DFT results

Compound  Symmetry  Theory  Result
Sr2SnBi4  I4/mmm, #139  r2SCAN+rVV10  nearest neighbours (Bi–Bi) 3.40 Å; nearest neighbours (Sr–Sn) 3.40 Å
GdRhSi3  I4mm, #107  r2SCAN meta-GGA  nearest neighbours (Rh–Si) 2.33 Å; nearest neighbours (Gd–Si) 3.06 Å
ScZrCoZn  P4mm  r2SCAN meta-GGA  nearest neighbours (Zr–Co) 2.75 Å; nearest neighbours (Sc–Co) 2.79 Å; nearest neighbours (Sc–Zn) 2.87 Å
La2NH3  C2/m, #12  r2SCAN meta-GGA  nearest neighbours (La–N) 2.38 Å; nearest neighbours (La–H) 2.46 Å
LiTaOsGe  F-43m, #216  r2SCAN meta-GGA  nearest neighbours (Li–Ge) 2.65 Å; nearest neighbours (Li–Ta) 2.65 Å; nearest neighbours (Ta–Os) 2.65 Å
BaZnSbF  P4/nmm  r2SCAN meta-GGA  nearest neighbours (Ba–F) 2.66 Å; nearest neighbours (Zn–Sb) 2.75 Å
C22H25NO5S  P1, #1  r2SCAN+rVV10  nearest neighbours (H–N) 1.02 Å; nearest neighbours (C–H) 1.08 Å; nearest neighbours (C–O) 1.21 Å; nearest neighbours (C–C) 1.39 Å; nearest neighbours (C–S) 1.77 Å
Ca3Ti2O7  Pbcn  r2SCAN meta-GGA  nearest neighbours (Ti–O) 1.89 Å; nearest neighbours (Ca–O) 2.28 Å
BaCu  R-3m  r2SCAN+rVV10  nearest neighbours (Cu–Cu) 2.55 Å; nearest neighbours (Ba–Cu) 3.28 Å
Y2GeRuO8  C2  r2SCAN meta-GGA  nearest neighbours (Ge–O) 1.75 Å; nearest neighbours (Ru–O) 1.81 Å; nearest neighbours (Y–O) 2.24 Å
Mg6Au5In  Immm, #71  r2SCAN meta-GGA  nearest neighbours (Mg–Au) 2.79 Å; nearest neighbours (Mg–In) 2.95 Å
Cd2PtPuO6  C2/m  r2SCAN+U  nearest neighbours (Pu–O) 1.88 Å; nearest neighbours (Pt–O) 1.97 Å; nearest neighbours (Cd–O) 2.17 Å
Cr2RhIr5  Amm2, #38  r2SCAN meta-GGA  nearest neighbours (Cr–Ir) 2.65 Å; nearest neighbours (Cr–Rh) 2.65 Å
Sc2ZrCoCu2Al3  Amm2, #38  r2SCAN meta-GGA  nearest neighbours (Cu–Al) 2.51 Å; nearest neighbours (Co–Al) 2.53 Å; nearest neighbours (Zr–Co) 2.62 Å; nearest neighbours (Sc–Co) 2.66 Å
Cu6OF11  P1, #1  r2SCAN meta-GGA  nearest neighbours (Cu–O) 1.83 Å; nearest neighbours (Cu–F) 1.88 Å
Y2CdGe2  P4/mbm, #127  r2SCAN meta-GGA  nearest neighbours (Ge–Ge) 2.50 Å; nearest neighbours (Cd–Ge) 2.90 Å; nearest neighbours (Y–Ge) 2.94 Å
Mn6GaGe  P-6m2, #187  r2SCAN meta-GGA  nearest neighbours (Mn–Mn) 2.68 Å; nearest neighbours (Mn–Ga) 2.69 Å; nearest neighbours (Mn–Ge) 2.69 Å
Na2Al2SiS6  Cc, #9  r2SCAN meta-GGA  nearest neighbours (Si–S) 2.10 Å; nearest neighbours (Al–S) 2.25 Å; nearest neighbours (Na–S) 2.77 Å
Ra2ZnPoO6  Fm-3m, #225  r2SCAN meta-GGA  nearest neighbours (Po–O) 2.07 Å; nearest neighbours (Zn–O) 2.14 Å; nearest neighbours (Ra–O) 2.98 Å
Sr2ScBi2  Ibam, #72  r2SCAN+rVV10  nearest neighbours (Sc–Bi) 2.95 Å; nearest neighbours (Sr–Bi) 3.37 Å
VCrPd14  P4/mmm, #123  r2SCAN meta-GGA  nearest neighbours (Pd–Pd) 2.71 Å; nearest neighbours (V–Pd) 2.71 Å; nearest neighbours (Cr–Pd) 2.72 Å
Pd9PtAg2  P4/mmm  r2SCAN meta-GGA  nearest neighbours (Pd–Pd) 2.76 Å; nearest neighbours (Pd–Pt) 2.76 Å; nearest neighbours (Pd–Ag) 2.78 Å
Ra5AmO6  C2/m, #12  r2SCAN meta-GGA  nearest neighbours (Am–O) 2.52 Å; nearest neighbours (Ra–O) 2.74 Å
Hf2In3  Fdd2  r2SCAN meta-GGA  nearest neighbours (Hf–In) 2.94 Å; nearest neighbours (In–In) 3.00 Å
RbK3Pd2As2  Pm, #6  r2SCAN+rVV10  nearest neighbours (Pd–As) 2.43 Å; nearest neighbours (K–As) 3.33 Å; nearest neighbours (K–K) 3.39 Å; nearest neighbours (Rb–As) 3.40 Å
Tl2MnSiSe4  I-42m, #121  r2SCAN+rVV10  nearest neighbours (Si–Se) 2.30 Å; nearest neighbours (Mn–Se) 2.56 Å; nearest neighbours (Tl–Tl) 3.24 Å
YCuGa2  Cmcm, #63  r2SCAN meta-GGA  nearest neighbours (Ga–Ga) 2.56 Å; nearest neighbours (Cu–Ga) 2.61 Å; nearest neighbours (Y–Cu) 2.93 Å
Ti2N  P-3m1, #164  r2SCAN meta-GGA  nearest neighbours (Ti–N) 2.09 Å
Rb2KUF6  P21/c, #14  r2SCAN+U  nearest neighbours (U–F) 2.32 Å; nearest neighbours (K–F) 2.60 Å; nearest neighbours (Rb–F) 2.79 Å
CdBiSb  P3m1, #156  r2SCAN+rVV10  nearest neighbours (Cd–Sb) 3.00 Å; nearest neighbours (Bi–Sb) 3.09 Å
NaGdP2S6  P-1, #2  r2SCAN meta-GGA  nearest neighbours (P–S) 2.01 Å; nearest neighbours (Gd–S) 2.81 Å; nearest neighbours (Na–S) 2.85 Å
Na2LiBe2H7  P-421m  r2SCAN meta-GGA  nearest neighbours (Be–H) 1.42 Å; nearest neighbours (Li–H) 1.82 Å; nearest neighbours (Na–H) 2.29 Å